DFT results

Formula, Space group, Method, Result
CdRuP2 (cadmium ruthenium phosphide), "R3m, rhombohedral", PET-MAD-S 1.6 (machine-learned potential), volume of the conventional unit cell (hexagonal axes) 247.7 Å³; number of atoms in the cell 12
CaPtGe (calcium platinum germanide), "Imm2, orthorhombic", PBEsol, cell volume 232.1 Å³; number of formula units Z 4; volume per atom 19.34 Å³